1. Sc2CaSe4 in P2/m: DFT-r2SCAN phonon-induced slope of E_g(T) at room temperature without thermal expansion -0.21 meV/K, electron-phonon zero-point renormalization of the band gap (fixed lattice) -85 meV, electron-phonon renormalization of the band gap at room temperature (fixed lattice) -118 meV
2. KCl2 in C2/m, (010) surface, 8.6 Å film: DFT-HSE06 VBM depth below vacuum 6.8 eV